* SnCu₃ in I4/mmm, tetragonal: r2SCAN, from the Fermi surface average plasma frequency ω_p 7.62 eV
* KPt2Se3 in R-3m: r2SCAN+rVV10 m*_DOS (electrons) 0.80 m_0, effective conduction band density of states (300 K) 1.8e+19 cm⁻³, energy separation between the two lowest conduction bands 0.38 eV, m_h* 1.3 m_0, density of states effective mass of holes 3.6 m_0, hole effective density of states (Nv) at room temperature 1.7e+20 cm⁻³
* C₁₂H₈B₂I₂ in C2/m, monoclinic: r2SCAN+rVV10 abs(C_Q) for I 949 MHz, highest-frequency I NQR line 272 MHz
* divanadium trisulfide in R3̄c, rhombohedral: LAK density of states within about 0.2 eV of the Fermi energy 0.625 states/eV per atom
* InNi₈Y₃ in R3m, rhombohedral: r2SCAN DOS(E_F) 0.72 per eV per atom
* InAu₅Sc₄ in P4/mmm, tetragonal: r2SCAN EFG tensor eigenvalue V_zz for In -11.5 ×10²¹ V/m², EFG asymmetry (In) 0.00, abs(C_Q) for In 215 MHz, highest-frequency In NQR line 35.8 MHz
* V₂Mg₂BaO₈ in R3̄, rhombohedral: r2SCAN α_e 8.80, hole Fröhlich parameter α_h 7.90, effective LO phonon energy ħω_LO 50 meV
* AuPtPd₆ in P4/mmm, tetragonal: r2SCAN magnetic moment per atom 0.31 μ_B/atom
* Ag₂ClF in Cmce, orthorhombic: r2SCAN m*_DOS (electrons) 0.43 m_0, effective conduction band density of states (300 K) 7.1e+18 cm⁻³, energy separation between the two lowest conduction bands 2.72 eV, m_h* 2.2 m_0, density of states effective mass of holes 5.2 m_0, hole effective density of states (Nv) at room temperature 3e+20 cm⁻³
* Co₃Ge₂(011̄2) slab in R3̄m, rhombohedral, Co termination above Ge: r2SCAN isotropic part of the surface stress tensor (positive for tension) 1.4 N/m
* TiZrCa₂Ge₂O₁₀(101̄) slab in P1̄, triclinic, Ca termination above O and, on the other side, O termination above Ti: r2SCAN average surface energy of the two slab faces 1.06 J m-2, E_SS − E_V (filled surface states) 0.67 eV, azimuthally averaged mean surface stress (tensile > 0) 0.3 N/m
* SnAu₆CuBa₂ in C2/m, monoclinic: r2SCAN plasma frequency 3.56 eV, RMS Fermi velocity 6.02 ×10⁵ m/s, interconnect figure of merit ρλ 25.0 ×10⁻¹⁶ Ω m², ω_p,min 2.61 eV, plasma frequency along the direction where it is highest 4.25 eV, best-axis ρλ 18.3 ×10⁻¹⁶ Ω m²
* Cd₂SeTe in I4̄2d, tetragonal, P = 1 GPa: r2SCAN lowest optical-branch frequency at the BZ center (negative for an imaginary mode) 35.84 cm^-1
* Nb₂Li₂Se₃Te in P3m1, trigonal: PBEsol lowest optical-branch frequency at the BZ center (negative for an imaginary mode) 42.43 cm^-1
* YCu2F8 in I422: r2SCAN EFG tensor eigenvalue V_zz for F 14.7 ×10²¹ V/m², EFG asymmetry (F) 0.18
* Ac₃TmP₂N₆ in P3̄m1, trigonal: r2SCAN m*_DOS (electrons) 1.0 m_0, effective conduction band density of states (300 K) 2.7e+19 cm⁻³, energy separation between the two lowest conduction bands 1.21 eV
* yavapaiite-type SrGeP₂O₈ in C2/m, monoclinic: mBEEF theoretical direct gap E_g,dir 5.375 eV
* SnBiSe₂(022̄1) slab in R3̄m, rhombohedral: r2SCAN+rVV10 (remark: perhaps lowered by a distortion) surface energy γ 0.13 J m-2
* Mg4PdGa3 in Pmm2: r2SCAN average energy of a set of vacancies 0.56 eV
* Ag2AlAsS4 in P1: r2SCAN highest LO frequency of the IR-active modes 526 cm^-1
* TcBaTl₂Br₈ in P2/m, monoclinic: r2SCAN+rVV10 shifted to the HSE06 gap n(589 nm) nearly ⊥ bc 2.34, index of refraction for b-polarized light (589 nm) 2.61, n (λ = 589 nm, E at 5° to c) 3.14
* Sr₅As₃O₁₂F apatite, p-type transport: HSE06 with spin–orbit coupling (remark: The holes are so heavy that they may hop rather than move in bands, which the calculation assumes) Seebeck coefficient α for a doping density of 1e+18/cm³ at room temperature 743 μV K⁻¹, Seebeck coefficient α for a doping density of 1e+19/cm³ at room temperature 545 μV K⁻¹, Seebeck coefficient α for a doping density of 1e+20/cm³ at room temperature 347 μV K⁻¹, Seebeck coefficient α for a doping density of 1e+21/cm³ at room temperature 159 μV K⁻¹
* IrBa₂H₅ in I4mm, tetragonal: r2SCAN formation energy from the elements -0.67 eV per atom
* C₉H₁₂ClN₃O₃Zn in P1̄, triclinic: r2SCAN+rVV10 m*_DOS (electrons) 4.2 m_0, effective conduction band density of states (300 K) 2.1e+20 cm⁻³, energy separation between the two lowest conduction bands 0.22 eV, m_h* 6.6 m_0, density of states effective mass of holes 6.4 m_0, hole effective density of states (Nv) at room temperature 4.1e+20 cm⁻³